Simulation summary

formula & space group & system & functional & remark & result & experiment \\
\hline
Rh$_3$Te$_4$ & No. 12 & - & DFT-r2SCAN & - & theoretical band gap 0.00 eV & band gap = 0 eV (Cr3S4 type, metallic, no gap) \\
Sr3SiO & Imma & holes & r2SCAN + SOC & The undoped crystal's own electrons and holes change the coefficient by 10 μV/K or more up to 10¹⁸ per cm³ at 600 K and up to 10¹⁹ at 900 K, and the second set's often at heavier doping and lower temperature too. Those values hang on the gap, and on giving electrons and holes the same relaxation time. r2SCAN usually makes a gap too narrow. HSE06 gives these bands a gap of 0.58 eV & (PF/τ)_max (300 K, abs(S) ≥ 100 μV/K) 7.1 ×10¹⁰ W/(m K² s) & - \\
a-Te$_{0.64}$As$_{0.21}$Ge$_{0.15}$ & - & - & r2SCAN+rVV10 & a learned potential made the glass & density ρ 5.36 g/cc & - \\
hexagonal Pd$_2$Si(0001) deposited on hexagonal BN(0001) & - & - & r2SCAN+rVV10 & - & shortest interatomic distance across the interface 3.01 Å; interfacial dipole energy 0.94 eV & - \\
YVF$_6$ & No. 225 & - & r2SCAN+U shifted to the HSE06 gap & - & absorption threshold for vertical transitions at α = 10 μm⁻¹ 7.59 eV; absorption coefficient at 589 nm from direct transitions 0.00 per μm; ideal solar cell efficiency η (thickness L = 0.5 μm, direct absorption) 0.3 % & - \\
In$_2$B$_4$N$_5$P & No. 156 & - & SCAN & doubtful: it includes the strain energy of another functional's geometry & E$_{form}$ -0.23 eV per atom & - \\
RbSnInBr$_4$Cl$_2$ & No. 5 & -2.4% biaxial strain in the (001) plane & r2SCAN+D3(BJ) & - & lowest optical phonon frequency at Γ (imaginary shown as negative) -27.88 1/cm; mean electronic dielectric constant ε$_∞$ 3.241; directionally averaged long-wavelength refractive index 1.800 & - \\
Hf$_2$ZnN & No. 166 & +1.2% biaxial strain in the (0001) plane & PET-OMat-S (machine-learned potential) & - & lowest optical phonon frequency at Γ (imaginary shown as negative) 104.7 1/cm & - \\